rhombohedral ordered Ga₀.₄Al₀.₆N (R3m, no. 160) (biaxial ε_∥ = -1.2%, (0001) plane) was studied in r2SCAN, where its a-axis length equals 3.090 Å, its c lattice constant equals 38.49 Å, its volumetric mass density equals 4.546 g/cc, its mean nearest-neighbour distance equals 1.890 Å, its shortest N nearest-neighbour distance equals 1.878 Å and its longest N bond length in the first coordination shell equals 1.957 Å.
Within r2SCAN, tetragonal In₂O₆Sr₃ (I4/mmm, no. 139) (biaxial ε_∥ = -1.5%, (001) plane) is found to have an a-axis length of 4.064 Å, a c lattice constant of 20.66 Å, a volumetric mass density of 5.727 g/cc, a mean nearest-neighbour distance of 2.182 Å, a shortest O nearest-neighbour distance of 2.078 Å and a longest O bond length in the first coordination shell of 2.080 Å.